At the PBE+D3 level, A15 trichromium silicide shows a magnetic moment of 0.00 μB/formula unit.

At the r²SCAN level, trigonal FeBaGeO$_{6}$ (P312) (remark: another spin order may be lower) shows a magnetic moment of 2.01 μB/formula unit.

According to PBE, tetragonal Fe-Co-Pt compound FeCoPt (I4mm) has a magnetic moment of 4.91 μB/formula unit.

At the r2SCAN+U level, Mn₂FeMoO₆ (P1, No. 1) shows a magnetic moment of 4.0 μB/formula unit.

According to r2SCAN+rVV10, monoclinic Nb$_{2}$O$_{3}$I$_{2}$Br$_{2}$ (C2) has a magnetic moment of 0.00 μB/formula unit.

At the r²SCAN level, trigonal VSc$_{2}$ON$_{2}$ (P3m1) (remark: the magnetic order is undecided) shows a magnetic moment of 0.00 μB/formula unit.

According to r²SCAN, rhombohedral Yb$_{3}$Ni$_{2}$Si$_{2}$ (ytterbium nickel silicide) (R-3m) has a magnetic moment of 0.50 μB/formula unit.

According to PBEsol, monoclinic Mo$_{5}$TaHgY$_{9}$O$_{32}$ (P2) has a magnetic moment of 0.00 μB/formula unit.

At the HSE03 level, Pb2FeNbO6 (P4/mmm) (remark: another spin order may be lower) shows a magnetic moment of 5.0 μB/formula unit.

According to r2SCAN+rVV10, trigonal Ru$_{2}$P$_{2}$S (P-3m1) has a magnetic moment of 0.00 μB/formula unit.

According to r²SCAN, TbNiIrAs2 (P4/nmm) (remark: 4f moments left out) has a magnetic moment of 0.00 μB/formula unit.

At the r²SCAN level, tetragonal Ta-Nb compound TaNb (P4$_{2}$/mmc) shows a magnetic moment of 0.00 μB/formula unit.